DFT results

When tetragonal Ni15Zn4Ga [No. 123] is calculated with r2SCAN meta-GGA, the Ni–Ga nearest-neighbor distance is 2.50 angstrom, the minimum Ni–Ni interatomic distance is 2.50 angstrom and the Ni–Zn nearest-neighbor distance is 2.50 angstrom.
We ran r2SCAN meta-GGA on orthorhombic CsAmNb2O7 [No. 26] and found that its Nb–O nearest-neighbor distance is 1.76 angstrom, its Am–O nearest-neighbor distance is 2.32 angstrom and its Cs–O nearest-neighbor distance is 3.02 angstrom.
We ran r2SCAN meta-GGA on a H–Sc defect pair (H_{i}–Sc_{Hf}) in hafnium zirconate (HfZrO4) [No. 7] (ordered alloy) and found that its metastable ε(0/-) − Ev is 4.56 eV and its metastable ε(-/2-) − Ev is 2.24 eV.
We ran r2SCAN meta-GGA on YScV2O8 [I-4m2] (remark: signs depend on the cell's orientation) and found that its electro-optic tensor element r13 is 4.20 pm/V and its electro-optic tensor element r51 is 1.67 pm/V.
When tetragonal LaRh2In2B [No. 123] (constrained to the LaCo2In2B lattice) is calculated with r2SCAN meta-GGA, the lowest zone-centre optic mode frequency (negative when imaginary) is 87.71 cm⁻¹.
When LiOsF6 [R-3] is calculated with r2SCAN meta-GGA, the net spin moment is 0.00 μ_B/atom.
When monoclinic manganese(II) chromate (MnCrO4) [No. 13] is calculated with r²SCAN+U, the local magnetic moment on Mn is 2.69 μ_B and the local magnetic moment on Cr is 1.83 μ_B.
We ran r²SCAN+rVV10 on cubic MgHg3Se4 [No. 215] and found that its bulk modulus K is 52 GPa.